Formula	Symmetry	System	Theory	Remark	Result	experiment
HfTaAl6	P4/mmm	-	r2SCAN	metallic, and in good metals electrons carry most of the heat	bulk over shear modulus 1.19; longitudinal sound speed 6.38 km/s; transverse sound speed 4.02 km/s; mean sound speed 4.42 km/s; Debye temperature 519 K; minimum lattice thermal conductivity 1.2 W/(m K)	-
Au3 In1	Pmmn	-	r2SCAN	-	nearest neighbours (Au–In) 2.92 Å	-
Mn3 Nb6 O11	P-3m1	T/K = 600	r2SCAN+U	-	frequency below which heat is carried (50%) 66 cm-1; frequency below which heat is carried (90%) 205 cm-1	-
Ac2 Hf1 Mg1 S6	P21/c	-	r2SCAN	-	field gradient Vzz (Hf) 7.88 ×10²¹ V/m²; field gradient's asymmetry (Hf) 0.35; quadrupole coupling size (Hf) 642 MHz; highest NQR line (Hf) 136 MHz	-
Mg1 Mn1 Te4	P21/c	-	r2SCAN+rVV10	-	elastic constant (C46) 0.7 GPa	-
F6 Sn2 V1	P-3m1	-	r2SCAN+U	-	energy above hull 103 meV/atom; density 4.76 g/cm³; formation energy with spin-orbit coupling -2.520 eV/atom	-
Mg7In6	R-3m	-	r2SCAN	-	volume 23.8 Å³/atom	-
Al2 Cu4 Y3	C2/m	-	r2SCAN	-	reflectance (450 nm) 43 %; reflectance (550 nm) 58 %; reflectance (633 nm) 64 %; reflectance (650 nm) 66 %	-
(101)-oriented Bi1 Ir5 Sn6 surface	I4mm	-	r2SCAN	-	surface energy 1.10 J/m2	-
AgMgVO4	Pnma	Mg on Ag's site	r2SCAN with HSE06 band edges	further charges may be stable	zero phonon line (hole capture at charge 0) 3.00 eV	-
C3 Ti1 V2	C2/m	-	r2SCAN	-	bulk modulus 302 GPa	-
In1 Se6 Y3	Cmc21	-	r2SCAN+rVV10 shifted to the HSE06 gap	-	calculated onset above band gap 0.34 eV; onset of direct absorption at 10 per μm 3.27 eV; direct absorption at 589 nm 0.00 per μm; efficiency of an ideal solar cell 0.5 μm thick by direct absorption 8.7 %	-
S5 Ta2	P21/m	-	r2SCAN+rVV10	-	volume 19.5 Å³/atom	-
bcc Nd	Im-3m	-	r2SCAN	-	absorption of a small sphere in water (400 to 700 nm) 21 μm²/μm³; absorption of a small sphere in water (700 to 1350 nm) 5.9 μm²/μm³	-
Fe9Sn	P4/m	-	r2SCAN	-	shear modulus 62 GPa; Young's modulus 164 GPa	-
Cl9 In2 Ta3	C2/m	-	r2SCAN+rVV10	-	energy above hull 0.0 meV/atom; cohesive energy 4.43 eV/atom; density 5.24 g/cm³; formation energy with spin-orbit coupling -1.417 eV/atom	-
barium hexafluoroantimonate	P-1	-	the RPA on formation and cohesion (on r2SCAN's orbitals)	-	cohesive energy by the RPA 3.82 eV per atom; formation energy by the RPA -2.76 eV per atom	-
Cs1 K1 O3 Se1	P-3m1	-	HSE06	-	calculated band gap 5.59 eV	-
Al1 Ga3 N4	P3m1	biaxially strained by +2.4% in the (0001) plane	r2SCAN	-	volume 11.6 Å³/atom	-
Rh2 Sc1 Sn2	Pmmn	-	r2SCAN	-	interband ε2 (0.5 eV) 26; interband ε2 (0.75 eV) 25; interband ε2 (1 eV) 26; interband ε2 (1.25 eV) 27; interband ε2 (1.5 eV) 23; interband ε2 (2 eV) 15	-
wurtzite-stannite copper zinc silicon sulfide	-	-	AMSET (on r2SCAN's bands)	-	mobility of electrons in the cell 265.7 cm²/(V s); mobility of holes in the cell 31.7 cm²/(V s)	-
MgAl2O4 spinel	Fd-3m	-	r2SCAN+D4	-	isotropic shear modulus 108 GPa; isotropic Young's modulus 274 GPa; isotropic Poisson's ratio 0.275; elastic constant C11 286 GPa; elastic constant C12 162 GPa; elastic constant C13 162 GPa	shear modulus = 108 GPa, Young's modulus = 271 GPa (cubic, 293 K, polycrystal average from single-crystal data), Poisson's ratio = 0.268 (cubic, 293 K, polycrystal average from single-crystal data), C11 = 282 GPa (spinel, 298 K), C12 = 153 GPa (spinel, single crystal, 298 K)
Co1 Zr3	Cmcm	sheared by +0.75% between the [010] and [001] axes	PBEsol	-	lowest optical phonon at the zone centre (negative if imaginary) 82.48 cm⁻¹	-
Ti3O3N2	Cmcm	-	BSE on r2SCAN	-	linear dichroism of the N K edge 1.59 Mb; depth of the N K edge's first peak under the conduction band by the Bethe-Salpeter equation -0.1 eV	-